GGA-PBE run on Sc3Hf2ZrFeTe2 [Amm2] finished: unit cell volume = 382.1 Å³, number of formula units Z = 2, volume per atom = 21.23 Å³
GGA-PBEsol run on SrPtGe3 [I4mm] finished: unit cell volume = 202.9 Å³, number of formula units Z = 2
MACE-MPA-0 (machine-learned potential) run on CrB4 [Immm] finished: unit cell volume (Z = 2) = 75.25 Å³, volume per atom = 7.524 Å³
HSE run on hexagonal WSi2 [P6222] finished: unit cell volume = 119.6 Å³, number of atoms in the cell = 9